At the DFT (r2SCAN) level, RbScCr$_2$O$_8$ (space group P$\bar{3}$m1) shows an occupation n_4p per Rb atom of 6.0, a centre of gravity of the occupied Rb 4p states with respect to the top of the valence band of -8.05 eV, an occupation n_3d per Sc atom of 1.1, a centre of gravity of the occupied Sc 3d states with respect to the top of the valence band of -2.91 eV, an occupation n_3d per Cr atom of 3.9 and a centre of gravity of the occupied Cr 3d states with respect to the top of the valence band of -3.68 eV.
According to DFT (r2SCAN), BaMnGa$_3$ (space group Pm$\bar{3}$m) has an occupation n_5p per Ba atom of 5.9, a barium 5p band centre (filled states only, Fermi level at zero) of -13.51 eV, an occupation n_3d per Mn atom of 5.9, a manganese 3d band centre (filled states only, Fermi level at zero) of -1.98 eV, an occupation n_4s per Ga atom of 1.4 and a gallium 4s band centre (filled states only, Fermi level at zero) of -5.75 eV.
At the r2SCAN+rVV10 level, C12H24CdCl6N4O2 (space group P-1) shows an occupation n_2p per C atom of 2.8, a centre of gravity of the occupied C 2p states with respect to the top of the valence band of -5.24 eV, an occupation n_2p per O atom of 5.0, a centre of gravity of the occupied O 2p states with respect to the top of the valence band of -3.91 eV, an occupation n_3p per Cl atom of 5.7 and a centre of gravity of the occupied Cl 3p states with respect to the top of the valence band of -0.88 eV.
According to r2SCAN+U, SrUO$_3$ (space group Pnma) has an occupation n_6d per U atom of 1.5, a centre of gravity of the occupied U 6d states with respect to the top of the valence band of -5.26 eV, an occupation n_5f per U atom of 2.8, a centre of gravity of the occupied U 5f states with respect to the top of the valence band of -1.54 eV, an occupation n_2p per O atom of 4.9 and a centre of gravity of the occupied O 2p states with respect to the top of the valence band of -4.43 eV.